{"formula": "Au9In4", "sg": "#215", "xc": "DFT (r2SCAN)", "DOS at E_F [per eV per atom]": 0.13}
{"formula": "Li2ThCl8", "sg": "#12", "xc": "r2SCAN+rVV10", "mean atomic volume [Å³/atom]": 29}
{"formula": "Sc3InAl", "sg": "#63", "xc": "DFT (r2SCAN)", "ρλ along the worst axis [×10⁻¹⁶ Ω m²]": 26.2, "current spin polarisation P [%]": -14}
{"formula": "Y3RhPt2Al2Sn", "sg": "#38", "xc": "DFT (r2SCAN)", "mean atomic volume [Å³/atom]": 20}